Simulation summary

With r2SCAN+rVV10, we obtain for TiPtSe4 (space group P2/m, no. 10) an exfoliation energy of 21.4 meV/Å², an E_exf per atom of 79 meV atom⁻¹ and a monolayer IP of 5.33 eV. With r2SCAN+rVV10, we obtain for CuAlTe2 (space group Pm) an exfoliation energy of 17.5 meV/Å², an E_exf per atom of 73 meV atom⁻¹, a monolayer IP of 4.74 eV and a monolayer electron affinity of 3.26 eV.